Calculated properties

monoclinic Ba3Pd2Sn4 (#12), 119Sn Mössbauer spectrum by r2SCAN => ⟨δ⟩ relative to CaSnO3 or SnO2 2.02 mm/s
RbCr4O8 (I4/m) by r2SCAN+U => DOS at the Fermi level 0.21 per eV per atom
rhombohedral Sc2YGaN4 (#160) by r2SCAN => crystal density 5.420 g/cm^3, average nearest-neighbor distance 2.245 Å, a-axis length 3.227 Å, unit cell dimension c 31.04 Å, mean distance d_avg of the 6 nearest atoms from the Y site 2.355 Å
orthorhombic ZnInHfN3 (#29) by r2SCAN => computed minimum direct band gap 0.83 eV
Rb2CeSc2Se6 (C2/m) by r2SCAN+rVV10 => modulus of rigidity (G) 19.2 GPa, tensile modulus 48.5 GPa, Poisson's ratio ν 0.26, crystal density 4.33 g/cm^3, bulk modulus of elasticity 33.9 GPa, universal elastic anisotropy (AU) 0.81
BiTeBr (P3m1) by r2SCAN+rVV10 => zz component of the Bi electric-field-gradient tensor in its principal axis system 2.87 ×10²¹ V/m², ηQ(Bi) 0.00, absolute value of eQV_zz/h at the bismuth nucleus 29.3 MHz, Bi NQR frequency ν_NQR (highest line) 4.89 MHz, zz component of the Te electric-field-gradient tensor in its principal axis system -5.09 ×10²¹ V/m², ηQ(Te) 0.00
tetragonal Mg2TiAl (#123), in the unit cell of Mg2TiSn by HSE06 => density of electronic states g(E) within roughly 0.2 eV on either side of the Fermi level 0.449 states/eV per atom, mean Fermi speed 4.675 10⁵ m/s
SrZn2GaSi (I4mm) by r2SCAN (remark: without LO-TO splitting) => maximum zone-center phonon frequency (no LO-TO splitting) 313 cm-1
ramsdellite titanium dioxide, under 20 GPa pressure by r2SCAN => lowest Γ-point phonon frequency excluding acoustic modes (imaginary reported as negative) 155.5 cm-1
LaY2NO2 (P-3m1), on the lattice of LaSc2NO2 by LDA => density of electronic states g(E) within roughly 0.2 eV on either side of the Fermi level 0.222 states/eV per atom
Ba4SrF10 (I4/m) by r2SCAN => energy spacing of the two uppermost valence bands 0.00 eV
cubic Cs2PoI6 (#225) by r2SCAN+rVV10 => K0 14 GPa
orthorhombic Na2LiRhH4 (#63) by r2SCAN => density-of-states mass of conduction electrons 0.81 m0, effective DOS Nc (T = 300 K) 1.8e+19 cm^-3, energy difference between the first and second conduction bands 0.17 eV, effective mass of holes 0.77 m0, DOS effective mass m*_DOS (holes) 8.3 m0, effective density of states in the valence band at 300 K 6.1e+20 cm^-3
tetragonal Rb3Mn2Br7 (#139) by HSE06 (remark: not the ground state) => a-axis length 5.398 Å, unit cell dimension c 27.70 Å, crystal density 3.808 g/cm^3, average nearest-neighbor distance 2.900 Å, minimum atomic pair distance r_min 2.632 Å
hexagonal WP (tungsten phosphide) (#194), (20-23) slab by r2SCAN => workfunction 4.52 eV
tetragonal MnCu (#123) by r2SCAN => volume 12.9 Å^3/atom
Mg3Ag4Zn4 (I4/mmm) by r2SCAN => silver 4d occupation number per atom 9.9, band center ε_4d − EF of occupied Ag states -5.50 eV, zinc 3d occupation number per atom 10, band center ε_3d − EF of occupied Zn states -7.82 eV
orthorhombic Ga2GeO5 (#63), O vacancy (VO), 8f (0, 0.31, 0.59), growth conditions giving the lowest defect formation energy by r2SCAN with HSE06 band edges => energy of defect formation with the Fermi level at the gap centre -0.42 eV
rhombohedral KHF2 (potassium bifluoride) (#166) by AFQMC => atomisation energy per atom 3.656 eV atom⁻¹
orthorhombic ordered ScSi0.5Ge0.5 (#38), [010], [001] shear strain component = +3.38% by PET-OMAD-S (machine-learned potential) => lowest Γ-point phonon frequency excluding acoustic modes (imaginary reported as negative) 146.6 cm-1
orthorhombic BaHgS2 (#26) by PBEsol => computed minimum direct band gap 1.19 eV
rhombohedral Ca2MgRhO6 (#148), biaxial ε∥ = -1.2%, (0001) plane by PET-OMat-S (machine-learned potential) (remark: not the ground state) => volume 11.6 Å^3/atom
Ti2Mn (Cmcm) by r2SCAN => E_form -0.06 eV atom⁻¹
tetragonal SrNi4SbAs2 (#123) by r2SCAN => partial DOS of Sr 4d states at EF per eV and Sr atom 0.28, partial DOS of Ni 3d states at EF per eV and Ni atom 0.83, partial DOS of Sb 5s states at EF per eV and Sb atom 0.067, partial DOS of Sb 5p states at EF per eV and Sb atom 0.38, partial DOS of As 4s states at EF per eV and As atom 0.023, partial DOS of As 4p states at EF per eV and As atom 0.58